Simulation summary

1. SbTe in Fm-3m: vdW-DF3-opt2 unit cell volume (Z = 4) 249.4 Å³
2. CrB-type YGe in Cmcm: DFT-r2SCAN unit cell volume (Z = 4) 181.9 Å³
3. NbCoSi in F-43m: revTPSS unit cell volume (12 atoms) 173.6 Å³
4. cadmium telluride CdTe in P4₂/mnm, #136: DFT-r2SCAN unit cell volume (Z = 4) 297.1 Å³
5. Fe-Al-Ga compound Fe₉Al₂Ga in P3̄m1, #164: DFT-PBEsol unit cell volume (12 atoms) 140.0 Å³, volume per atom 11.66 Å³
6. TaBSe in P-3m1: r²SCAN+rVV10 unit cell volume (Z = 2) 91.02 Å³, volume per atom 15.17 Å³
7. W-Pt-Ru compound W₂PtRu in Amm2, #38: DFT-r2SCAN unit cell volume (Z = 4) 240.2 Å³, volume per atom 15.01 Å³
8. hcp Cd: DFT-PBEsol unit cell volume (2 atoms) 42.35 Å³
9. TaB in Pnma: PET-MAD-S 1.6 (machine-learned potential) unit cell volume (Z = 4) 89.84 Å³, volume per atom 11.23 Å³
10. YCo₂GeC in Cmcm, #63: DFT-r2SCAN unit cell volume 269.8 Å³, number of atoms in the cell 20, volume per atom 13.49 Å³
11. barium samarium iron oxide BaSm₃Fe₄O₁₁ in Pm, #6: DFT-HSE06 unit cell volume 236.2 Å³, number of formula units Z 1
12. FeC₂N₂Te₂ in C2/m, #12: rev-vdW-DF2 unit cell volume (Z = 2) 256.1 Å³, volume per atom 18.29 Å³
13. Li₂BaSnTe₂Se₂ in Fmm2, #42: PET-OMat-S (machine-learned potential) unit cell volume (Z = 4) 995.6 Å³
14. rubidium aluminum hafnium sulfide RbAlHf₂S₆ in P4/mmm, #123: DFT (LDA) unit cell volume 239.5 Å³, number of formula units Z 1, volume per atom 23.95 Å³
15. hafnium zirconium platinum nitride HfZrPtN in P6̄m2, #187: r²SCAN-L unit cell volume (8 atoms) 125.2 Å³, volume per atom 15.64 Å³
16. Ca-Cu-Al compound CaCu₂Al in R3̄m, #166: DFT-r2SCAN unit cell volume (hexagonal axes, 36 atoms) 610.2 Å³
17. radium calcium fluoride RaCa₂F₆ in Immm, #71: DFT-HSE06 unit cell volume (18 atoms) 292.1 Å³
18. C₃IN in P2₁/m, #11: rVV10 unit cell volume 206.0 Å³, number of atoms in the cell 10
19. scandium gallium aluminum nitride ScGa₂AlN₄ in P4̄m2, #115: DFT-r2SCAN unit cell volume (8 atoms) 95.22 Å³
20. magnesium zinc selenide Mg₅Zn₃Se₈ in R3m, #160: PW91 unit cell volume (hexagonal axes) 991.7 Å³, number of formula units Z 3
21. TiMoCAs in P-6m2: SCAN unit cell volume (Z = 2) 104.2 Å³
22. KHSiO₃ in Cmce, #64: DFT-r2SCAN unit cell volume 1246 Å³, number of formula units Z 16
23. titanium vanadium niobium oxide TiV₂NbO₈ in Pm, #6: optB88-vdW unit cell volume (Z = 1) 206.2 Å³
24. Al₂BAs₃ in Imm2, #44: PBEsol+D3 unit cell volume (Z = 2) 231.2 Å³, volume per atom 19.26 Å³
25. Ca3BeN2O in P4/mmm: DFT-PBEsol unit cell volume (Z = 1) 97.66 Å³
26. K2H2TeO5 in P-1: DFT-r2SCAN unit cell volume (Z = 2) 302.6 Å³, volume per atom 15.13 Å³
27. PdZn5 in P2/m: DFT-r2SCAN unit cell volume (6 atoms) 83.28 Å³
28. Ti-In compound Ti₃In in Cmcm, #63: r²SCAN+rVV10 unit cell volume (Z = 4) 284.9 Å³, volume per atom 17.80 Å³
29. barium platinum indium arsenide Ba₂PtIn₂As₃ in P6̄m2, #187: r²SCAN+rVV10 unit cell volume 226.2 Å³, number of atoms in the cell 8
30. CuBiBr4 in R-3m: PET-MAD-S 1.6 (machine-learned potential) unit cell volume (hexagonal axes, 18 atoms) 514.1 Å³
31. rhombohedral graphite (C) in R-3m: DFT (LDA) (remark: doubtful: the pseudopotential, basis or grid may have caused an error) unit cell volume (hexagonal axes) 50.19 Å³, number of atoms in the cell 6, volume per atom 8.365 Å³
32. magnesium zinc oxide Mg₅ZnO₆ in P4/mmm, #123: rigid-ion Morse (force field) unit cell volume (Z = 1) 113.4 Å³